DFT results

Task: estimate the r²SCAN result for Mg₈Pd₂Sn₃ in Cmmm.
Answer: distance to the convex hull 120 meV/atom, cohesive energy 2.72 eV per atom, N(EF) 0.29 per eV per atom, γ_bare 8.8 mJ/(mol K²), volumetric mass density 4.37 g/cm^3 and ΔEf with SOC -0.279 eV per atom

Q: What does r²SCAN give for AlAuPd₆ in P4/mmm?
A: The distance to the convex hull is 28 meV/atom, the cohesive energy is 4.30 eV per atom, the N(EF) is 0.88 per eV per atom, the γ_bare is 16.64 mJ/(mol K²), the volumetric mass density is 11.92 g/cm^3 and the ΔEf with SOC is -0.349 eV per atom.

Task: estimate the r²SCAN result for In₄MnS₈Tl in R3m.
Answer: distance to the convex hull 71 meV/atom, cohesive energy 3.47 eV per atom, N(EF) 0.17 per eV per atom, γ_bare 5.6 mJ/(mol K²), volumetric mass density 4.91 g/cm^3 and ΔEf with SOC -0.709 eV per atom

Q: What does r²SCAN give for AsCo₅Cr in P4/mmm?
A: The distance to the convex hull is 278 meV/atom, the cohesive energy is 4.12 eV per atom, the N(EF) is 0.80 per eV per atom, the γ_bare is 13.23 mJ/(mol K²) and the volumetric mass density is 8.36 g/cm^3.

Q: What does r²SCAN give for LaSr₈ in I4/mmm?
A: The distance to the convex hull is 52 meV/atom, the cohesive energy is 1.98 eV per atom, the N(EF) is 0.92 per eV per atom, the γ_bare is 19.44 mJ/(mol K²) and the volumetric mass density is 2.85 g/cm^3.

Task: estimate the r2SCAN+rVV10 result for EuBrCl2 in Pm.
Answer: distance to the convex hull 80 meV/atom, cohesive energy 3.81 eV per atom, N(EF) 0.58 per eV per atom, γ_bare 5.52 mJ/(mol K²) and volumetric mass density 4.79 g/cm^3

Task: estimate the r²SCAN result for NiPtTi₂ in P4/mmm.
Answer: distance to the convex hull 63 meV/atom, cohesive energy 5.60 eV per atom, N(EF) 0.74 per eV per atom, γ_bare 7.00 mJ/(mol K²), volumetric mass density 10.13 g/cm^3 and ΔEf with SOC -0.670 eV per atom

Task: estimate the r²SCAN result for AlGa₂Ti₃ in C2/c.
Answer: distance to the convex hull 45 meV/atom, cohesive energy 4.35 eV per atom, N(EF) 0.42 per eV per atom, γ_bare 5.94 mJ/(mol K²) and volumetric mass density 5.43 g/cm^3

Task: estimate the r²SCAN result for MnNa₂Se₆V₂ in C2/m.
Answer: distance to the convex hull 0.0 meV/atom, cohesive energy 3.75 eV per atom, N(EF) 0.13 per eV per atom, γ_bare 3.3 mJ/(mol K²) and volumetric mass density 4.59 g/cm^3

Q: What does r²SCAN give for GeZr₃ in P4₂/n?
A: The distance to the convex hull is 8 meV/atom, the cohesive energy is 5.83 eV per atom, the N(EF) is 0.99 per eV per atom, the γ_bare is 9.36 mJ/(mol K²) and the volumetric mass density is 6.81 g/cm^3.

Task: estimate the r²SCAN result for Ni₅Ru in Cmmm.
Answer: distance to the convex hull 63 meV/atom, cohesive energy 4.86 eV per atom, N(EF) 0.83 per eV per atom, γ_bare 11.70 mJ/(mol K²) and volumetric mass density 9.71 g/cm^3

Q: What does r²SCAN give for SiZr₅ in Cmmm?
A: The distance to the convex hull is 198 meV/atom, the cohesive energy is 5.74 eV per atom, the N(EF) is 1.37 per eV per atom, the γ_bare is 19.38 mJ/(mol K²) and the volumetric mass density is 6.35 g/cm^3.

Task: estimate the r²SCAN result for Ga₂TiV₅ in P4̄m2.
Answer: distance to the convex hull 44 meV/atom, cohesive energy 4.47 eV per atom, N(EF) 0.91 per eV per atom, γ_bare 17.12 mJ/(mol K²) and volumetric mass density 6.36 g/cm^3

Q: What does r²SCAN give for Ga₉Y₂Zn in P4/mmm?
A: The distance to the convex hull is 110 meV/atom, the cohesive energy is 3.24 eV per atom, the N(EF) is 0.30 per eV per atom, the γ_bare is 8.5 mJ/(mol K²) and the volumetric mass density is 6.51 g/cm^3.

Q: What does r²SCAN give for AlGa₂Hf₂ in Fdd2?
A: The distance to the convex hull is 0.0 meV/atom, the cohesive energy is 4.97 eV per atom, the N(EF) is 0.48 per eV per atom, the γ_bare is 5.60 mJ/(mol K²), the volumetric mass density is 9.95 g/cm^3 and the ΔEf with SOC is -0.567 eV per atom.

Task: estimate the r2SCAN+rVV10 result for CsTlSb in P-1.
Answer: distance to the convex hull 34 meV/atom, cohesive energy 2.36 eV per atom, N(EF) 0.02 per eV per atom, γ_bare 0.18 mJ/(mol K²), volumetric mass density 6.18 g/cm^3 and ΔEf with SOC -0.386 eV per atom

Task: estimate the r²SCAN result for Mg2RhIn3 in P63/mmc.
Answer: distance to the convex hull 158 meV/atom, cohesive energy 2.86 eV per atom, N(EF) 0.37 per eV per atom, γ_bare 5.16 mJ/(mol K²) and volumetric mass density 6.53 g/cm^3

Q: What does r²SCAN give for InNi₂Zr₂ in Cmmm?
A: The distance to the convex hull is 33 meV/atom, the cohesive energy is 5.13 eV per atom, the N(EF) is 0.63 per eV per atom, the γ_bare is 7.45 mJ/(mol K²) and the volumetric mass density is 7.81 g/cm^3.

Q: What does r²SCAN give for Ag2Ga5Al5 in C2/m?
A: The distance to the convex hull is 132 meV/atom, the cohesive energy is 3.04 eV per atom, the N(EF) is 0.31 per eV per atom, the γ_bare is 8.9 mJ/(mol K²) and the volumetric mass density is 5.57 g/cm^3.

Task: estimate the r²SCAN result for S₅SiY₇ in Cmcm.
Answer: distance to the convex hull 22 meV/atom, cohesive energy 5.62 eV per atom, N(EF) 0.49 per eV per atom, γ_bare 14.9 mJ/(mol K²) and volumetric mass density 4.62 g/cm^3

Task: estimate the r²SCAN result for PdTi₃Zn₄ in Pmmn.
Answer: distance to the convex hull 97 meV/atom, cohesive energy 3.28 eV per atom, N(EF) 0.50 per eV per atom, γ_bare 9.44 mJ/(mol K²) and volumetric mass density 7.07 g/cm^3

Task: estimate the r2SCAN+rVV10 result for Bi₄GaIn₆ in P6̄m2.
Answer: distance to the convex hull 143 meV/atom, cohesive energy 2.53 eV per atom, N(EF) 0.44 per eV per atom, γ_bare 11.3 mJ/(mol K²), volumetric mass density 8.32 g/cm^3 and ΔEf with SOC 0.102 eV per atom

Q: What does r2SCAN+rVV10 give for BiGaIn₂ in P4/mmm?
A: The distance to the convex hull is 132 meV/atom, the cohesive energy is 2.61 eV per atom, the N(EF) is 0.48 per eV per atom, the γ_bare is 4.52 mJ/(mol K²), the volumetric mass density is 8.20 g/cm^3 and the ΔEf with SOC is 0.112 eV per atom.

Task: estimate the r²SCAN result for CrV₁₁ in Cmmm.
Answer: distance to the convex hull 5 meV/atom, cohesive energy 4.57 eV per atom, N(EF) 1.34 per eV per atom, γ_bare 37.9 mJ/(mol K²) and volumetric mass density 6.39 g/cm^3

Q: What does r²SCAN give for C₃Ga₃Sc₄W₂ in C2/c?
A: The distance to the convex hull is 0.0 meV/atom, the cohesive energy is 5.91 eV per atom, the N(EF) is 0.36 per eV per atom, the γ_bare is 10.2 mJ/(mol K²), the volumetric mass density is 7.23 g/cm^3 and the ΔEf with SOC is -0.621 eV per atom.

Q: What does r²SCAN give for AgS₄SnTi in Imma?
A: The distance to the convex hull is 0.0 meV/atom, the cohesive energy is 4.09 eV per atom, the N(EF) is 0.26 per eV per atom, the γ_bare is 4.34 mJ/(mol K²), the volumetric mass density is 4.48 g/cm^3 and the ΔEf with SOC is -0.851 eV per atom.

Task: estimate the r²SCAN result for RhTi₂Zn in P4/mmm.
Answer: distance to the convex hull 76 meV/atom, cohesive energy 4.57 eV per atom, N(EF) 0.79 per eV per atom, γ_bare 7.44 mJ/(mol K²) and volumetric mass density 7.32 g/cm^3

Q: What does r²SCAN give for Ag₄Ba₂Sr₃ in P2₁/c?
A: The distance to the convex hull is 4 meV/atom, the cohesive energy is 2.58 eV per atom, the N(EF) is 0.64 per eV per atom, the γ_bare is 13.59 mJ/(mol K²) and the volumetric mass density is 5.03 g/cm^3.

Task: estimate the r²SCAN result for Y2Ni3Si5 in Ibam.
Answer: distance to the convex hull 0.0 meV/atom, cohesive energy 5.36 eV per atom, N(EF) 0.25 per eV per atom, γ_bare 5.8 mJ/(mol K²) and volumetric mass density 5.52 g/cm^3

Task: estimate the r²SCAN result for Ti5Nb5Sb6 in Amm2.
Answer: distance to the convex hull 100 meV/atom, cohesive energy 4.81 eV per atom, N(EF) 0.57 per eV per atom, γ_bare 21.4 mJ/(mol K²), volumetric mass density 7.79 g/cm^3 and ΔEf with SOC -0.382 eV per atom

Task: estimate the r²SCAN result for Al₂InLa₂ in P4/mbm.
Answer: distance to the convex hull 79 meV/atom, cohesive energy 4.00 eV per atom, N(EF) 0.93 per eV per atom, γ_bare 11.00 mJ/(mol K²) and volumetric mass density 5.43 g/cm^3

Task: estimate the r²SCAN result for NiRhSc₄ in C2/c.
Answer: distance to the convex hull 61 meV/atom, cohesive energy 4.84 eV per atom, N(EF) 0.94 per eV per atom, γ_bare 13.32 mJ/(mol K²) and volumetric mass density 4.76 g/cm^3